compound & space group & system & functional & remark & result \\
\hline
Ba2CaCu2HgO6 & P4/mmm & - & r2SCAN & - & computed minimum vertical gap between the valence and conduction bands 1.16 eV; computed SOC-corrected band gap 0.28 eV \\
CsLiMgS2 & C2/m & - & HSE06 & - & computed minimum vertical gap between the valence and conduction bands 4.30 eV; computed SOC-corrected band gap 4.29 eV \\
glaucochroite (CaMnO4Si) & - & temperature: 300 & Boltzmann equation in PBEsol & without scattering by spins & average lattice thermal conductivity at 300 K from the Boltzmann transport equation (PBEsol) 2.98 W/m-K; lowest directional κ_L at 300 K from the PBEsol phonon Boltzmann transport equation 2.51 W/m-K; ratio of highest to lowest directional lattice thermal conductivity at 300 K from the Boltzmann transport equation with PBEsol 1.31 \\
S2Sn & No. 122 & - & PET-OMat-S (machine-learned potential) & - & average volume per atom 30.9 Å^3/atom \\
C2H6Zn & No. 14 & - & r²SCAN+D3(BJ) & - & computed direct gap E_g,dir 4.926 eV \\
Ag2CaGeSe4 & No. 23 & - & HSE06 & - & computed minimum vertical gap between the valence and conduction bands 0.72 eV \\
AgAu2In & No. 139 & at the lattice parameters of Au2CuIn & HSE06 & - & computed VBM–CBM gap 0.00 eV \\
Ba2HgO6Ru & No. 225 & - & r2SCAN & - & density of states within about 0.2 eV of the Fermi energy 0.563 states/eV per atom; spin polarization near E_F 99.32 %; largest on-site spin moment 1.212 μ_B \\
Al2Ca2Ga4MgZn & No. 21 & - & HSE06 & - & density of states within about 0.4 eV of the Fermi energy 0.197 states/eV per atom; isotropic shear modulus μ (Hill approximation) 47.89 GPa; Hill-averaged Young's modulus 113.3 GPa; highest Γ-point phonon frequency of the simulation cell 312.6 cm-1; CaMgGa2Al–CaZnGa2Al mixing energy (I-4m2 endmembers as reference) 4.314 meV/atom; Poisson's ratio from the Hill-averaged bulk and shear moduli 0.183 \\
As2S4Sr & No. 1 & - & r²SCAN+rVV10 & - & mean Sr on-site force constant 71 N/m; mean As on-site force constant 173 N/m; mean S on-site force constant 112 N/m \\
MgSn3Te4 & No. 123 & - & r²SCAN+rVV10 & may be too low, without LO-TO splitting & largest phonon frequency in the Brillouin zone 213 cm-1 \\
HfIr6LuTe4 & No. 164 & - & r²SCAN+D4 & - & E_form -0.07 eV atom⁻¹ \\